At the r2SCAN with HSE06 band edges level, Al on Ti's site in TiSnO4 (Cm) (site 2a at 0 0 0) shows a unpaired electrons (charge +1) of 0.00, a unpaired electrons (charge 0) of 1 and a unpaired electrons (charge -1) of 0.00.
At the r2SCAN with HSE06 band edges level, MnAs on ZnO(0001) (remark: this method failed its lab check) shows a hole barrier of 2.37 eV.
At the HSE06 hybrid DFT level, the (11-20) facet of dihafnium sulfide (Hf<sub>2</sub>S) (#164) (slab thickness = 10.3 Å) (remark: doubtful: it includes the strain energy of another functional's geometry) shows a surface energy of 1.9 J/m2.
At the r2SCAN meta-GGA level, Sn<sub>2</sub>GaPd<sub>6</sub> (#189) shows a states at the Fermi level of 0.33 per eV per atom.
According to r2SCAN+rVV10, La<sub>4</sub>SiSe<sub>2</sub>S (#10) has a permittivity at 633 nm (ε1) of 2.7 and a permittivity at 633 nm (ε2) of 6.3.
According to r2SCAN meta-GGA, Sn<sub>2</sub>CaK<sub>2</sub>S<sub>4</sub> (#12) (biaxially strained by +2.4% in the (100) plane) has a lowest optical phonon at the zone centre (negative if imaginary) of 32.76 cm⁻¹.
At the HSE06 hybrid DFT level, Na<sub>15</sub>Rb<sub>2</sub>CsAs<sub>6</sub> (#157) shows a median energy of the optical transitions of 3.143 eV.
At the r2SCAN meta-GGA level, Sr3Zn2Al4 (C2/m) shows a colour CIELAB (L*) of 78, a colour CIELAB (a*) of 1, a colour CIELAB (b*) of 2 and a colour CIELAB (C*) of 3.
According to r2SCAN meta-GGA, CuScSnS3 (Cmc21) has an electron mass (along a) of 0.37 m_e, an electron mass (along b) of 1.7 m_e and an electron mass (along c) of 4.6 m_e.
According to r2SCAN meta-GGA, the (10-1) surface of CaTm2Te4 (P2/m) has a surface energy of 0.4 J/m2.
According to r2SCAN meta-GGA, Ag6IF12 (R-3) has an energy of formation of -1.3 eV/atom.
At the r2SCAN meta-GGA level, Mg<sub>2</sub>Ca (#194) shows a mean on site force constant (Ca) of 42 N/m and a mean on site force constant (Mg) of 46 N/m.